DFT results

SrCuScS3 (space group Cmcm, #63), lanthanum replacing strontium, at the chemical potential limit most favorable to the defect by r2SCAN with HSE06 band edges → defect formation energy at the valence band maximum (q = +1) -0.89 eV, defect formation energy at the valence band maximum (q = 0) 0.96 eV
Ti3Sn7O20 (space group Cmmm, #65), antimony replacing tin, 4l site at (0, 0.5, 0.1), under the defect's most favorable growth conditions by r2SCAN with HSE06 band edges → defect formation energy at the valence band maximum (q = +1) -3.00 eV, defect formation energy at the valence band maximum (q = -1) 3.79 eV
cubic argentous oxide (space group Pn-3m, #224), cadmium replacing silver, in equilibrium with the host's decomposition products by r2SCAN with HSE06 band edges (remark: further charges may be stable) → defect formation energy at the valence band maximum (q = +1) 0.77 eV, defect formation energy at the valence band maximum (q = 0) 1.76 eV
Li3HoSb2 (space group P-3m1), Eu on Ho's site, in the growth that favours it most by r2SCAN with HSE06 band edges (remark: further charges may be stable; Its formation energy is below zero at every Fermi level, so either the crystal takes up this defect in bulk, or a competing phase that would limit it isn't listed) → defect formation energy at the valence band maximum (q = -1) -0.18 eV
prilocaine (C13H20N2O) (space group P-1, #2), oxygen monovacancy, in equilibrium with the host's decomposition products by r2SCAN+rVV10 with HSE06 band edges (remark: further charges may be stable) → defect formation energy at the valence band maximum (q = 0) 1.77 eV, defect formation energy at the valence band maximum (q = -1) 4.94 eV, defect formation energy at the valence band maximum (q = -2) 10.95 eV
BaIn2O4 (space group P2_1/m, #11), indium monovacancy, 2e site at (0.84, 0.25, 0.89), most favorable growth conditions for the defect by r2SCAN with HSE06 band edges → defect formation energy at the valence band maximum (q = +3) 2.86 eV, defect formation energy at the valence band maximum (q = +2) 3.04 eV, defect formation energy at the valence band maximum (q = +1) 3.67 eV, defect formation energy at the valence band maximum (q = 0) 4.53 eV, defect formation energy at the valence band maximum (q = -2) 7.46 eV, defect formation energy at the valence band maximum (q = -3) 9.28 eV
SrBiO2Br (space group Cmcm, #63), oxygen monovacancy, at the chemical potential limit most favorable to the defect by r2SCAN with HSE06 band edges (remark: further charges may be stable) → defect formation energy at the valence band maximum (q = +2) -2.53 eV, defect formation energy at the valence band maximum (q = +1) -0.47 eV, defect formation energy at the valence band maximum (q = 0) 1.59 eV, defect formation energy at the valence band maximum (q = -1) 5.50 eV, defect formation energy at the valence band maximum (q = -2) 9.79 eV
SrZr(PO4)2 (space group P-1, #2), strontium on the zirconium site, at the chemical potential limit most favorable to the defect by r2SCAN with HSE06 band edges (remark: further charges may be stable) → defect formation energy at the valence band maximum (q = -1) 4.89 eV, defect formation energy at the valence band maximum (q = -2) 7.14 eV
Ba3In2P4 (space group C2/c, #15), magnesium replacing indium, at the chemical potential limit most favorable to the defect by r2SCAN+rVV10 with HSE06 band edges → defect formation energy at the valence band maximum (q = +2) 0.88 eV, defect formation energy at the valence band maximum (q = +1) 0.74 eV, defect formation energy at the valence band maximum (q = -1) 1.04 eV
15R-zinc(II) sulfide, iron replacing zinc, Wyckoff position 3a at (0, 0, 0.27), chemical potentials most favourable to the defect by r2SCAN with HSE06 band edges → defect formation energy at the valence band maximum (q = +1) -0.81 eV, defect formation energy at the valence band maximum (q = 0) 0.26 eV, defect formation energy at the valence band maximum (q = -1) 3.15 eV
Cu2HgSnS4 (space group I-42m, #121), aluminum replacing tin, at the chemical potential limit most favorable to the defect by r2SCAN with HSE06 band edges → defect formation energy at the valence band maximum (q = 0) 0.79 eV, defect formation energy at the valence band maximum (q = -1) 0.82 eV
RuMo2Se4 (space group P-1, #2), arsenic replacing selenium, 2i site at (0.12, 0.28, 0.88), under the growth conditions most favorable for the defect by r2SCAN with HSE06 band edges → defect formation energy at the valence band maximum (q = 0) 0.96 eV, defect formation energy at the valence band maximum (q = -1) 1.12 eV
SrVO2(SeO3)F (space group Pbca), N on O's site, site 8c at 0.23 0.04 0.06, in the growth that favours it most by r2SCAN with HSE06 band edges (remark: further charges may be stable) → defect formation energy at the valence band maximum (q = +3) 0.30 eV, defect formation energy at the valence band maximum (q = +2) 1.26 eV, defect formation energy at the valence band maximum (q = +1) 2.22 eV, defect formation energy at the valence band maximum (q = 0) 4.20 eV, defect formation energy at the valence band maximum (q = -1) 6.37 eV
Sr2PO3N (space group Pnma), S on N's site, in the growth that favours it most by r2SCAN with HSE06 band edges → defect formation energy at the valence band maximum (q = -1) 7.28 eV
1T-HfS2 (space group P-3m1), N on S's site, in the growth that favours it most by r2SCAN+rVV10 with HSE06 band edges → defect formation energy at the valence band maximum (q = +1) 2.32 eV, defect formation energy at the valence band maximum (q = 0) 1.98 eV, defect formation energy at the valence band maximum (q = -1) 2.01 eV
K2Ge(IO3)6 (space group R-3, #148), gallium replacing germanium, in equilibrium with the host's decomposition products by r2SCAN with HSE06 band edges → defect formation energy at the valence band maximum (q = +1) 0.84 eV, defect formation energy at the valence band maximum (q = 0) 0.87 eV, defect formation energy at the valence band maximum (q = -1) 1.75 eV